DFT results

Q: What does r2SCAN meta-GGA give for CaY₃Zn₄ [P4/mmm, no. 123]?
A: The elastic stiffness C11 is 116 GPa, the elastic stiffness C12 is 16.5 GPa, the elastic stiffness C13 is 40.4 GPa, the elastic stiffness C33 is 93.3 GPa, the elastic stiffness C44 is 47.5 GPa and the elastic stiffness C66 is 27.0 GPa.

Task: estimate the r2SCAN+U result for Co₅RhO₈ [R3̄m, no. 166].
Answer: elastic stiffness C11 316 GPa, elastic stiffness C12 138 GPa, elastic stiffness C13 150 GPa, elastic stiffness C33 372 GPa, elastic stiffness C44 71.6 GPa and elastic stiffness C14 20.2 GPa

Task: estimate the r2SCAN meta-GGA result for Y6GeP2S3 [C2/m].
Answer: elastic stiffness C11 193 GPa, elastic stiffness C12 32.5 GPa, elastic stiffness C13 33.5 GPa, elastic stiffness C22 165 GPa, elastic stiffness C23 68.5 GPa and elastic stiffness C33 159 GPa

Q: What does r2SCAN+rVV10 give for Ag₂SnAsTe₄ [P2/m, no. 10]?
A: The elastic stiffness C11 is 99.9 GPa, the elastic stiffness C12 is 38.2 GPa, the elastic stiffness C13 is 49.5 GPa, the elastic stiffness C22 is 101 GPa, the elastic stiffness C23 is 48.1 GPa and the elastic stiffness C33 is 84.7 GPa.

Task: estimate the r2SCAN meta-GGA result for MgTa₆C₃S₆ [C2/m, no. 12].
Answer: elastic stiffness C44 43.6 GPa, elastic stiffness C55 43.5 GPa, elastic stiffness C66 102 GPa, elastic stiffness C15 4.5 GPa, elastic stiffness C25 -4.1 GPa and elastic stiffness C35 0.1 GPa

Task: estimate the r2SCAN+U result for FeSb4O12 [P1].
Answer: elastic stiffness C24 13.8 GPa, elastic stiffness C25 -1.8 GPa, elastic stiffness C26 0.4 GPa, elastic stiffness C34 17.4 GPa, elastic stiffness C35 -0.1 GPa and elastic stiffness C36 6.6 GPa

Q: What does r2SCAN+rVV10 give for C₁₀H₁₀F₂O₄S₂ [P1̄, no. 2]?
A: The elastic stiffness C24 is -0.6 GPa, the elastic stiffness C25 is -0.2 GPa, the elastic stiffness C26 is 0.1 GPa, the elastic stiffness C34 is -0.8 GPa, the elastic stiffness C35 is 0.1 GPa and the elastic stiffness C36 is -0.5 GPa.

Q: What does r2SCAN meta-GGA give for Cu8GaAl2 [C2/m]?
A: The elastic stiffness C46 is 8.2 GPa.

Q: What does r2SCAN meta-GGA give for CaNiGeN [P4/nmm]?
A: The elastic stiffness C11 is 169 GPa, the elastic stiffness C12 is 80.2 GPa, the elastic stiffness C13 is 79.1 GPa, the elastic stiffness C33 is 247 GPa, the elastic stiffness C44 is 45.3 GPa and the elastic stiffness C66 is 76.2 GPa.

Q: What does r2SCAN meta-GGA give for Sc₅Mg₄Pt₄ [I4/m, no. 87]?
A: The elastic stiffness C16 is -6.6 GPa.

Q: What does r2SCAN+U give for BaMn(PO₄)₂ [P3̄, no. 147]?
A: The elastic stiffness C15 is 0.2 GPa.

Task: estimate the r2SCAN meta-GGA result for RbSiH3 [P21/m].
Answer: elastic stiffness C44 5.2 GPa, elastic stiffness C55 5.8 GPa, elastic stiffness C66 12.0 GPa, elastic stiffness C15 -0.2 GPa, elastic stiffness C25 0.6 GPa and elastic stiffness C35 1.3 GPa